Computed values

At the r2SCAN+rVV10 level, triclinic C7H5Cl5OTi (space group P-1) shows an electron band mass of 9.60 m_e.
According to r2SCAN, triclinic Al2 B28 In1 (space group P1) has a ΔH_f of -0.02 eV atom⁻¹.
At the r2SCAN with HSE06 band edges level, the H interstitial in tetragonal In2 Mo1 O6 (space group P42/mnm) (remark: further charges may be stable; Its formation energy is below zero at every Fermi level, so either the crystal takes up this defect in bulk, or a competing phase that would limit it isn't listed) shows a no. of unpaired e⁻ (charge +1) of 0.00 and a no. of unpaired e⁻ (charge 0) of 1.
According to r2SCAN, monoclinic La1 Mn1 N4 Sr1 (space group P21/m) has a highest infrared-active longitudinal optical mode frequency of 918 1/cm.
According to r2SCAN, rhombohedral In2 Pd7 Sr3 (space group R-3m) has a principal EFG component V_zz at the In site of -14.7 ×10²¹ V/m², an In-site field-gradient asymmetry parameter of 0.00, an In quadrupolar coupling magnitude of 274 MHz and a highest In NQR frequency of 45.6 MHz.
According to RPA+ on r2SCAN's orbitals, Ca_i migration in wurtzite AlN (doubly positive) (remark: this method missed its lab check) has a migration barrier in the (0 0 1) plane of 0.77 eV.
According to r2SCAN, orthorhombic Ba1 Cu1 Zn3 (space group Cmcm) has a Fermi-level density of states of 0.59 per eV per atom.
At the HSE06 level, orthorhombic Ge1 O2 (space group Pna21) shows a calculated band-gap energy of 5.66 eV. Experiment gives Ge1 O2 (rutile, P42/mnm) an optical gap of 5.35 eV (direct-allowed transition).
At the r2SCAN level, CaCoN (space group P42/mmc) shows a shortest Co–N distance of 1.78 angstrom and a shortest Ca–N distance of 2.51 angstrom.
According to r2SCAN, orthorhombic Ga1 Si1 Ti2 (space group Amm2) has an unscreened free-electron (Drude) plasma energy of 3.35 eV, a minimum Drude plasma frequency over polarization directions of 2.75 eV, a ħω of the lowest plasmon of 17.54 eV, an opaque-surface solar absorptance α_sol of 47 %, a visible light transmission (VLT) through a 10 nm film of 26 % and a width of the photon-energy range with hyperbolic dispersion of 0.00 eV.
At the r2SCAN + SOC level, hole carriers in hexagonal HoH3 (remark: The undoped crystal's own electrons and holes change the coefficient by 10 μV/K or more up to 10¹⁹ per cm³ at 300 K, up to 10¹⁹ at 600 K and up to 10²⁰ at 900 K, and the second set's often at heavier doping and lower temperature too. Those values hang on the gap, and on giving electrons and holes the same relaxation time. r2SCAN usually makes a gap too narrow. In the DFT code and without spin-orbit coupling, HSE06 gives these bands a gap of 0.18 eV) shows a thermopower S with 1e+18 carriers/cm³ at 300 K of 16 μV K⁻¹, a thermopower S with 1e+19 carriers/cm³ at 300 K of 61 μV K⁻¹ and a thermopower S with 1e+20 carriers/cm³ at 300 K of 47 μV K⁻¹.
According to r2SCAN+rVV10, tetragonal Ca2 Mg1 Pt4 Si3 (space group P-4m2) has a DOS within ~0.4 eV of E_F of 0.486 states/eV per atom.